Pt₁₀Na₃Si₅ [R32, rhombohedral] was studied in r2SCAN, where its bulk elastic modulus equals 146 GPa.
Ca₃SnO(100) (Pm3̄m) deposited on barium stannate (100) (Pm3̄m) was studied in r2SCAN+rVV10, where its work per unit area to separate the interface into two free surfaces equals 2.65 J/m², its smallest cross-interface atomic separation equals 2.05 Å and its interface dipole potential step ΔV equals -1.20 eV.
SnCuPt₂ [I4/mmm, tetragonal] was studied in r2SCAN, where its bulk elastic modulus equals 195 GPa.
Within r2SCAN, TiNi4P2 [P42/mnm] is found to have a bandwidth of spin-wave excitations of 52 meV.
The point defect V_Cd in ordered Mg₀.₅Cd₀.₂₅Zn₀.₂₅S [I4̄2m, tetragonal] was studied in r2SCAN with HSE06 band edges, where its free-to-bound emission linewidth at 300 K (electron capture in charge state -1) equals 0.42 eV.
Ca2PbNpO6 [R3] was studied in r2SCAN shifted to the HSE06 gap, where its ordinary refractive index at 589 nm equals 2.29 and its n (E ∥ c, λ = 589 nm) equals 2.28.
Within r2SCAN, bornhardtite (Co₃Se₄) is found to have a first-order pressure coefficient of the electronic gap of -30.4 meV/GPa, a calculated dE_g/d ln V of 2.73 eV, a calculated change in the smallest direct energy gap per unit volumetric strain of 2.34 eV, a d ln M/d ln V of 1.03 and a K of 89.7 GPa.
Within PBEsol, AuAg4Sn [C2/m] is found to have a lowest Γ-point phonon frequency excluding acoustic modes (imaginary reported as negative) of 60.29 cm-1.
Al₃CoEr₂ [P6₃/mmc, hexagonal] was studied in r2SCAN, where its bulk elastic modulus equals 92 GPa.
Within r2SCAN, L-Mg₂NF (at 5 GPa) is found to have a relative volume change of -4.191 %.
Within r2SCAN+rVV10 and r2SCAN, AgYTeSe [P2₁, monoclinic] is found to have an elastic stiffness C11 of 73.9 GPa, an elastic stiffness C12 of 42.4 GPa, an elastic stiffness C13 of 42.6 GPa, an elastic stiffness C22 of 84.3 GPa, an elastic stiffness C23 of 41.0 GPa and an elastic stiffness C33 of 79.7 GPa.
The (0001) surface of ErCuGe [P63mc] (ending in Cu over Ge and, on the other side, ending in Er over Ge) was studied in r2SCAN, where its mean E_surf equals 1.72 J/m² and its mean tensile surface stress averaged over in-plane directions equals 1.3 N/m.
Valence-band holes in ZnYCsSe₃ [Cmcm, orthorhombic] was studied in HSE06 + SOC, where its peak τ-scaled power factor σS²/τ at 300 K equals 5.4 ×10¹⁰ W/(m K² s), its peak τ-scaled power factor σS²/τ at 600 K equals 13 ×10¹⁰ W/(m K² s) and its peak τ-scaled power factor σS²/τ at 900 K equals 20 ×10¹⁰ W/(m K² s).
Cu6MgOF11 [P1] was studied in r2SCAN+U, where its energy above the ground-state hull equals 81 meV atom⁻¹ and its D_calc equals 4.79 g/cc.
Y3Rh2Sn3 [P-62m] was studied in r2SCAN, where its orbital-resolved DOS at E_F for Y 4d (eV⁻¹ per Y atom) equals 0.53, its orbital-resolved DOS at E_F for Rh 4d (eV⁻¹ per Rh atom) equals 0.41, its orbital-resolved DOS at E_F for Sn 5s (eV⁻¹ per Sn atom) equals 0.049 and its orbital-resolved DOS at E_F for Sn 5p (eV⁻¹ per Sn atom) equals 0.44.
Within r2SCAN, Fr₂AsOCl₄F [I4mm, tetragonal] (uniaxial strain ε = -1.6% along [001]) is found to have a mean atomic volume of 29.5 Å³ per atom.
A (101̄2)-oriented surface of Ta₂C [P3̄m1, trigonal] was studied in r2SCAN, where its WF equals 4.15 eV.
Within PBEsol, the (010) surface of Sc6PtCu5 [Cmmm] (20.5 Å film) is found to have a DOS near E_F (about ±0.2 eV) of 0.769 states/eV per atom.
Within r2SCAN, CaSrF₅ [P4/mmm, tetragonal] is found to have a Drude plasma energy ħΩ_p of 0.50 eV, an rms band velocity at the Fermi level of 1.11 ×10⁵ m/s, a product of resistivity and mean free path of 270 ×10⁻¹⁶ Ω m², a plasma frequency along the direction where it is lowest of 0.48 eV, a highest plasma frequency ω_p in any direction of 0.51 eV and a ρλ product along the best axis of 257 ×10⁻¹⁶ Ω m².
Within HSE06, the Si_Hf–V_Hf pair in HfO₂ [Pca2₁, orthorhombic] (remark: the host may rearrange around Si_Hf–v_Hf(-2)) is found to have a metastable trap level E_t − E_v (−/2−) of 1.74 eV, a metastable trap depth E_c − E_t (−/2−) of 4.34 eV, a metastable trap level E_t − E_v (2−/3−) of 2.19 eV and a metastable trap depth E_c − E_t (2−/3−) of 3.90 eV.
Within r2SCAN with HSE06 band edges, Y on Sc's site in Y3ScO6 [Ia-3] (in the growth that favours it most) (remark: Its formation energy is below zero at every Fermi level, so either the crystal takes up this defect in bulk, or a competing phase that would limit it isn't listed) is found to have an energy of formation for net charge 0 with the electron chemical potential at the VBM of -0.25 eV, an energy of formation for net charge -1 with the electron chemical potential at the VBM of 4.90 eV and an energy of formation for net charge -2 with the electron chemical potential at the VBM of 10.18 eV.
tantalum disulfide (0001) (P6₃/mmc) deposited on tantalum hemicarbide (011̄1) (P3̄m1) was studied in r2SCAN+rVV10, where its work per unit area to separate the interface into two free surfaces equals 2.12 J/m², its smallest cross-interface atomic separation equals 2.45 Å and its contact potential difference Φ(TaS₂) − Φ(Ta₂C) equals 1.61 eV.
Within PBEsol+DMFT, MoLi₂Te₄ [I4̄2m, tetragonal] (at 3 GPa) is found to have a largest long-lived d-shell local moment in the paramagnetic state of 0.048 μB, a largest equal-time local magnetic moment of any d shell of 1.781 μB and a mass enhancement factor of 1.039.
Within r2SCAN+rVV10, IrSnTe₄ [C2/m, monoclinic] is found to have a density of states at the Fermi level with spin-orbit coupling of 0.36 per eV per atom.